Computed values

r2SCAN+U with the gap of HSE06, with independent particles gives O4TiV (Cmmm, #65) (gap: HSE06, wavelength: 248, period: 100, width: 30, height: 225) a Re(ñ) of the film at 248 nm of 2.85 and a 248 nm k value of the film of 1.45. r2SCAN with the gap of VASP's r2SCAN, with independent particles predicts that Cu2LuO4 (I41/a, #88) (gap: own, wavelength: 248, period: 100, width: 30, height: 150) has a Re(ñ) of the film at 248 nm of 1.82 and a 248 nm k value of the film of 0.65.